La4N2S3 (No. 58) (at 300 K) was studied in r2SCAN, where its grain-interior phonon thermal conductivity parallel to a at 100 nm grain size equals 1.5 W/(m K), its κL along b in a single 100 nm grain equals 1.5 W/(m K) and its intragranular κ_lat along the c axis (grain size 100 nm) equals 4.6 W/(m K). Within r2SCAN, Ba2YbBiO6 (R-3) (at 300 K) is found to have a grain-interior phonon thermal conductivity parallel to a at 100 nm grain size of 1.9 W/(m K), a κL along b in a single 100 nm grain of 1.9 W/(m K) and an intragranular κ_lat along the c axis (grain size 100 nm) of 2.1 W/(m K). CrN (P63/mmc) (at 300 K) was studied in r2SCAN, where its grain-interior phonon thermal conductivity parallel to a at 100 nm grain size equals 29 W/(m K), its κL along b in a single 100 nm grain equals 29 W/(m K) and its intragranular κ_lat along the c axis (grain size 100 nm) equals 39 W/(m K). Al2InF9 (No. 150) (at 300 K) was studied in r2SCAN, where its grain-interior phonon thermal conductivity parallel to a at 100 nm grain size equals 2.7 W/(m K), its κL along b in a single 100 nm grain equals 2.7 W/(m K) and its intragranular κ_lat along the c axis (grain size 100 nm) equals 3.6 W/(m K). Al2Mg2Se5 (No. 164) (at 300 K) was studied in r2SCAN+rVV10, where its grain-interior phonon thermal conductivity parallel to a at 100 nm grain size equals 5.8 W/(m K), its κL along b in a single 100 nm grain equals 5.8 W/(m K) and its intragranular κ_lat along the c axis (grain size 100 nm) equals 0.52 W/(m K). Within r2SCAN, Ta3GdO9 (No. 12) (at 600 K) is found to have a grain-interior phonon thermal conductivity parallel to a at 100 nm grain size of 2.2 W/(m K), a κL along b in a single 100 nm grain of 3.1 W/(m K) and an intragranular κ_lat along the c axis (grain size 100 nm) of 2.3 W/(m K). Within r2SCAN+rVV10, BiAgO2 (No. 11) (at 300 K) is found to have a grain-interior phonon thermal conductivity parallel to a at 100 nm grain size of 3.5 W/(m K), a κL along b in a single 100 nm grain of 4.3 W/(m K) and an intragranular κ_lat along the c axis (grain size 100 nm) of 2.3 W/(m K). KVS2O8 (No. 148) (at 600 K) was studied in r2SCAN+U, where its grain-interior phonon thermal conductivity parallel to a at 100 nm grain size equals 1.7 W/(m K), its κL along b in a single 100 nm grain equals 1.7 W/(m K) and its intragranular κ_lat along the c axis (grain size 100 nm) equals 0.66 W/(m K). Y3BO3S3 (No. 2) (at 600 K) was studied in r2SCAN, where its grain-interior phonon thermal conductivity parallel to a at 100 nm grain size equals 1.7 W/(m K), its κL along b in a single 100 nm grain equals 1.3 W/(m K) and its intragranular κ_lat along the c axis (grain size 100 nm) equals 1.4 W/(m K). Within r2SCAN, Rh2LaO6 (No. 162) (at 300 K) is found to have a grain-interior phonon thermal conductivity parallel to a at 100 nm grain size of 5.6 W/(m K), a κL along b in a single 100 nm grain of 5.6 W/(m K) and an intragranular κ_lat along the c axis (grain size 100 nm) of 3.5 W/(m K). CaTe2O5 (No. 60) (at 300 K) was studied in r2SCAN, where its grain-interior phonon thermal conductivity parallel to a at 100 nm grain size equals 1.3 W/(m K), its κL along b in a single 100 nm grain equals 0.87 W/(m K) and its intragranular κ_lat along the c axis (grain size 100 nm) equals 1.2 W/(m K). Fe3TeO8 (No. 3) (at 600 K) was studied in r2SCAN+U, where its grain-interior phonon thermal conductivity parallel to a at 100 nm grain size equals 4.1 W/(m K), its κL along b in a single 100 nm grain equals 3.4 W/(m K) and its intragranular κ_lat along the c axis (grain size 100 nm) equals 5.0 W/(m K).